Pb5O4(SO4) in P21/c, No. 14, Mn_{Pb}, site 4e at 0.38 0.06 0.62; r²SCAN with HSE06 band edges (remark: further charges may be stable); number of unpaired electrons in the +2 charge state: 3; number of unpaired electrons in the +1 charge state: 4; number of unpaired electrons in the 0 charge state: 5
UO2Cl2 in Pnma, No. 62, substitutional vanadium impurity at the uranium site; r²SCAN with HSE06 band edges; number of unpaired electrons in the +1 charge state: 0.00; number of unpaired electrons in the 0 charge state: 1; number of unpaired electrons in the -1 charge state: 0.00
Na2Te2O5 in C2/c, No. 15, Co_{Te}, site 8f at 0.06 0.5 0.18; r²SCAN with HSE06 band edges (remark: further charges may be stable); number of unpaired electrons in the 0 charge state: 3; number of unpaired electrons in the -1 charge state: 4; number of unpaired electrons in the -2 charge state: 3; number of unpaired electrons in the -3 charge state: 2
alpha-FeP4 in P21/c, Si on P's site, site 4e at 0.49 0.22 0.97; r²SCAN with HSE06 band edges; number of unpaired electrons in the 0 charge state: 1; number of unpaired electrons in the -1 charge state: 0.00
Ba2Mg(BO3)2 in R-3m, No. 166, Mg_{Ba}; r²SCAN with HSE06 band edges; number of unpaired electrons in the +1 charge state: 1; number of unpaired electrons in the 0 charge state: 0.00; number of unpaired electrons in the -1 charge state: 1; number of unpaired electrons in the -2 charge state: 0.00
MgGeN2 in Cm, No. 8, N_{i}; r²SCAN with HSE06 band edges; number of unpaired electrons in the +2 charge state: 1; number of unpaired electrons in the +1 charge state: 2; number of unpaired electrons in the 0 charge state: 1; number of unpaired electrons in the -1 charge state: 0.00
Al2TeSe2 in I41md, No. 109, Se_{i}; r²SCAN+rVV10 with HSE06 band edges; number of unpaired electrons in the +2 charge state: 0.00; number of unpaired electrons in the +1 charge state: 1; number of unpaired electrons in the 0 charge state: 0.00; number of unpaired electrons in the -1 charge state: 1; number of unpaired electrons in the -2 charge state: 0.00
triclinic WO3 in P-1, No. 2, Co_{W}, site 2i at 0.25 0.53 0.72; r²SCAN with HSE06 band edges; number of unpaired electrons in the +2 charge state: 3; number of unpaired electrons in the +1 charge state: 0.00; number of unpaired electrons in the 0 charge state: 1; number of unpaired electrons in the -3 charge state: 0.00
Cu2InAlTe4 in I-42m, Al vacancy; r²SCAN+rVV10 with HSE06 band edges; number of unpaired electrons in the 0 charge state: 1; number of unpaired electrons in the -2 charge state: 1; number of unpaired electrons in the -3 charge state: 0.00
Mg6ZrO8 in Fm-3m, No. 225, Li_{Mg}; r²SCAN with HSE06 band edges (remark: further charges may be stable; The perfect crystal gains by a distortion that a defect or a carrier set off in another calculation, so it is probably unstable at 0 K, and these numbers are for the undistorted form); number of unpaired electrons in the 0 charge state: 1; number of unpaired electrons in the -1 charge state: 0.00
monoclinic HfO2 in P21/c, interstitial Cr; r²SCAN with HSE06 band edges; number of unpaired electrons in the +5 charge state: 1; number of unpaired electrons in the +4 charge state: 2; number of unpaired electrons in the +3 charge state: 3; number of unpaired electrons in the +2 charge state: 4; number of unpaired electrons in the +1 charge state: 3; number of unpaired electrons in the 0 charge state: 2
TlLaGeSe4 in Pbca, Al on Ge's site; r²SCAN+rVV10 with HSE06 band edges; number of unpaired electrons in the +1 charge state: 0.00; number of unpaired electrons in the 0 charge state: 1; number of unpaired electrons in the -1 charge state: 0.00
BaB2Se4 in Cccm, No. 66, V_{Ba}; r²SCAN+rVV10 with HSE06 band edges; number of unpaired electrons in the 0 charge state: 0.00; number of unpaired electrons in the -1 charge state: 1; number of unpaired electrons in the -2 charge state: 0.00
antiperovskite Ca3SnO in Pm-3m, No. 221, N_{Sn}; r²SCAN with HSE06 band edges; number of unpaired electrons in the +1 charge state: 0.00; number of unpaired electrons in the 0 charge state: 1
HfOS in P213, No. 198, Hf_{i}; r²SCAN with HSE06 band edges (remark: further charges may be stable); number of unpaired electrons in the +4 charge state: 0.00; number of unpaired electrons in the +3 charge state: 1; number of unpaired electrons in the +2 charge state: 0.00; number of unpaired electrons in the +1 charge state: 1; number of unpaired electrons in the 0 charge state: 0.00; number of unpaired electrons in the -3 charge state: 3
Sr3Ga2O6 in I4/mmm, interstitial O; r²SCAN with HSE06 band edges (remark: further charges may be stable); number of unpaired electrons in the 0 charge state: 0.00; number of unpaired electrons in the -1 charge state: 1; number of unpaired electrons in the -2 charge state: 0.00
CsBiF6 in R-3, No. 148, H_{i}; r²SCAN with HSE06 band edges; number of unpaired electrons in the +1 charge state: 0.00; number of unpaired electrons in the 0 charge state: 1
β-TeO2, Cu_{i}; r²SCAN+rVV10 with HSE06 band edges (remark: further charges may be stable); number of unpaired electrons in the +2 charge state: 1; number of unpaired electrons in the +1 charge state: 0.00; number of unpaired electrons in the -1 charge state: 0.00
Ba2MgSi2O7 in P-421m, No. 113, Mg_{Ba}; r²SCAN with HSE06 band edges; number of unpaired electrons in the +1 charge state: 1; number of unpaired electrons in the 0 charge state: 0.00; number of unpaired electrons in the -1 charge state: 1
MgZn4S5 in P3m1, No. 156, Zn_{S}, site 1b at 1/3 2/3 0.82; r²SCAN with HSE06 band edges; number of unpaired electrons in the +2 charge state: 0.00; number of unpaired electrons in the +1 charge state: 1; number of unpaired electrons in the 0 charge state: 0.00; number of unpaired electrons in the -1 charge state: 1; number of unpaired electrons in the -2 charge state: 0.00
MgZnS2 in Pmc21, No. 26, Fe_{Mg}; r²SCAN with HSE06 band edges; number of unpaired electrons in the +1 charge state: 5; number of unpaired electrons in the 0 charge state: 4; number of unpaired electrons in the -1 charge state: 3
CaAl2Si2-type BaMg2As2, O_{As}; r²SCAN+rVV10 with HSE06 band edges; number of unpaired electrons in the +1 charge state: 0.00; number of unpaired electrons in the 0 charge state: 1
AgMg2InTe4 in I-42m, Sn on In's site; r²SCAN+rVV10 with HSE06 band edges; number of unpaired electrons in the +1 charge state: 0.00; number of unpaired electrons in the 0 charge state: 1; number of unpaired electrons in the -1 charge state: 0.00
Li5TlO4 in P42/nmc, No. 137, Mg_{Li}, site 8f at 0.12 0.88 0.25; r²SCAN with HSE06 band edges (remark: further charges may be stable); number of unpaired electrons in the +1 charge state: 0.00; number of unpaired electrons in the 0 charge state: 1